Within r²SCAN, Cs2TeO2F4 (C2/m) is found to have a computed maximum bandgap in the neighbourhood of the Fermi energy of 3.925 eV and a computed HOMO-LUMO gap of 3.925 eV.
PbGe9 (I-4m2) was studied in r²SCAN, where its lowest optical phonon frequency at Γ (imaginary shown as negative) equals 36.54 cm⁻¹.
Ba122 (BaFe$_{2}$As$_{2}$) (No. 139) was studied in r²SCAN, where its average Ba vibrational frequency ω$_{av}$ equals 78 cm⁻¹, its average Fe vibrational frequency ω$_{av}$ equals 184 cm⁻¹ and its average As vibrational frequency ω$_{av}$ equals 160 cm⁻¹.
V7Ga3H2 (Cmmm) was studied in r²SCAN, where its ε′(633 nm) equals -2.4 and its imaginary part of the relative permittivity at 633 nm equals 25.
Within HSE06, Li$_{2}$VF$_{5}$·H$_{2}$O (No. 2) is found to have a computed VBM–CBM gap of 3.7 eV.
Within r²SCAN with HSE06's shift, B$_{69}$N$_{31}$ glass (2.935 g/cm3) (remark: a learned potential made the glass; this method failed a lab check: refractive index) is found to have a refractive index at 633 nm of 2.971.
Within r²SCAN, Ti$_{11}$Co$_{4}$Al$_{9}$ (No. 65) is found to have a largest magnetic moment from the spin density integrated over an atomic sphere of 0.84 Bohr magnetons, an average spin splitting in the highest 1 eV of occupied states of 0.019 eV, an average spin splitting within 1 eV above the conduction band minimum of 0.022 eV and a maximum current spin polarization of 9 %.
Within HSE06, Te substituting for Hf (Te$_{\mathrm{Hf}}$) in Hf$_{33.33}$O$_{66.67}$ glass (mean across sites) (remark: this method failed its lab check; a learned potential made the glass) is found to have a charge-state transition level (2+/0) referenced to the VBM of 2.20 eV and a charge-state transition level (2+/0) under the CBM of 3.42 eV.
Rb3Sc2CrS6 (C2/m) was studied in r²SCAN, where its nearest-neighbour Cr–S distance equals 2.49 angstrom, its nearest-neighbour Sc–S distance equals 2.61 angstrom and its nearest-neighbour Rb–S distance equals 3.24 angstrom.
Ca$_{3}$Al$_{2}$N$_{4}$ (No. 52) was studied in r²SCAN, where its average Ca vibrational frequency ω$_{av}$ equals 208 cm⁻¹, its average Al vibrational frequency ω$_{av}$ equals 438 cm⁻¹ and its average N vibrational frequency ω$_{av}$ equals 478 cm⁻¹.
Within r²SCAN, MgIr$_{2}$In$_{2}$ (No. 71) is found to have an ε′(633 nm) of -3.9 and an imaginary part of the relative permittivity at 633 nm of 18.
Within r²SCAN+rVV10, a CaI$_{2}$/PtSeS van der Waals heterostructure is found to have an interlayer binding energy of 10.3 meV/Å², a d$_{int}$ of 3.59 angstrom and an interface dipole of -0.132 eV.
Within r²SCAN, Sr$_{3}$Ag$_{2}$Al$_{9}$ (No. 71) is found to have an ε′(633 nm) of -3.8 and an imaginary part of the relative permittivity at 633 nm of 27.
Ag$_{2}$TiSbSe$_{4}$ (No. 74) was studied in r²SCAN+rVV10 (remark: the magnetic order is undecided), where its maximum magnetic moment on an individual atom equals 0.92 Bohr magnetons, its magnetisation μ$_{0M}$ equals 0.07 T, its spin polarization ratio at the Fermi energy (absolute value) equals 95 % and its min(E$_{non}$-FM) − E$_{FM}$ equals 0.0 meV per magnetic atom.
Nb$_{3}$Ir$_{4}$Ga (No. 123) was studied in r²SCAN, where its shear modulus G equals 115 GPa, its Young's modulus E equals 303 GPa, its ν equals 0.31, its crystal density equals 15.1 g cm⁻³, its bulk modulus equals 271 GPa and its universal anisotropy index A^U equals 0.28.
BaZr$_{3}$O$_{4}$F$_{6}$ (No. 225) was studied in r²SCAN, where its E above hull equals 0.0 meV per atom, its crystal binding energy relative to isolated atoms equals 6.55 eV/atom and its crystal density equals 5.83 g cm⁻³.
Ba$_{3}$CdIrO$_{6}$ (No. 167) was studied in r²SCAN, where its net magnetic moment μ equals 0.1 μB/atom.
weberite-type Nd$_{3}$NbO$_{7}$ (No. 62) was studied in r²SCAN, where its energy separation between the two highest valence bands equals 0.00 eV.
Within r²SCAN, Cu$_{2}$MgSe$_{2}$ (No. 58) is found to have a magnitude of the Mg quadrupole coupling constant of 6.15 MHz, a highest pure quadrupole resonance frequency of magnesium of 1.83 MHz, a V$_{zz}$(Se) of 5.03 ×10²¹ V/m² and an EFG asymmetry (Se) of 0.69.
Within r²SCAN, YNi$_{5}$As$_{2}$ (No. 71) is found to have an yttrium 4d occupation number per atom of 2.2, a centroid of the occupied Y 4d PDOS (E$_{F}$ = 0) of -3.00 eV, a nickel 3d occupation number per atom of 8.8, a centroid of the occupied Ni 3d PDOS (E$_{F}$ = 0) of -2.09 eV, an arsenic 4s occupation number per atom of 1.6 and a centroid of the occupied As 4s PDOS (E$_{F}$ = 0) of -12.68 eV.
Within r²SCAN, Zr$_{2}$Ni$_{3}$AuAl$_{2}$ (No. 156) is found to have a mean atomic volume of 15 Å3/atom.
NiTeSe$_{2}$ (No. 166) was studied in r²SCAN, where its V$_{zz}$(Se) equals 11.2 ×10²¹ V/m² and its EFG asymmetry (Se) equals 0.00.
Within r²SCAN+rVV10, C8H2Cl2O4Zn (P21/c) is found to have a formation enthalpy of -0.6 eV/atom.
Within r²SCAN, Nb6CuCd (Pm-3) is found to have a net magnetic moment μ of 0.0 μB/atom.